DFT (r2SCAN) predicts that Ga$_{2}$PdLa [R-3m, No. 166] has a λ at the reflectance dip of 550 nm and a dip reflectivity R$_{dip}$ of 42 %.